Calculated properties

Q: What does r²SCAN give for CoPtAl2 in P21?
A: The volume of the unit cell (8 atoms) is 107.7 Å³.